Task: estimate the r2SCAN+rVV10 result for cubic Na2S(111) with a tetragonal SmSF(001) overlayer.
Answer: work of interfacial separation 0.364 J/m², shortest interatomic distance across the interface 2.74 Å and potential step due to the interface dipole 0.949 eV

Q: What does r2SCAN+rVV10 give for Im-3m Na(111) on I41/amd BaCu2O2(100) (remark: this method failed a lab check: work of separation)?
A: The work of interfacial separation is 0.799 J/m².

Q: What does r2SCAN+rVV10 give for CuAu-type NbIr(101) with a cubic RhSi(100) overlayer?
A: The work of interfacial separation is 3.82 J/m², the shortest interatomic distance across the interface is 2.41 Å and the contact potential Vc is 0.278 eV.

Task: estimate the r2SCAN+rVV10 result for orthorhombic SnS(100) with a cubic CoSi(110) overlayer (remark: this method failed a lab check: work of separation).
Answer: work of interfacial separation 0.77 J/m²

Q: What does r2SCAN+rVV10 give for orthorhombic Ba2ZnAs2(110) with a 2H delafossite AgAlO2(10-10) overlayer?
A: The work of interfacial separation is 0.72 J/m², the shortest interatomic distance across the interface is 2.50 Å and the potential step due to the interface dipole is 1.35 eV.

Task: estimate the r2SCAN+rVV10 result for Pm-3m FeNi3(110) on Fm-3m MgO(100) (remark: this method failed a lab check: work of separation).
Answer: work of interfacial separation 1.02 J/m²

Q: What does r2SCAN+rVV10 give for I4/mmm Ca4P2O(001) on Pnna GeAsSe(001)?
A: The work of interfacial separation is 0.51 J/m², the shortest interatomic distance across the interface is 3.07 Å and the potential step due to the interface dipole is -0.96 eV.

Task: estimate the r2SCAN+rVV10 result for P-1 HfZrO4(110) [baddeleyite (110)] on P4/nmm NaMgAs(101).
Answer: work of interfacial separation 1.08 J/m², shortest interatomic distance across the interface 1.93 Å and potential step due to the interface dipole 0.214 eV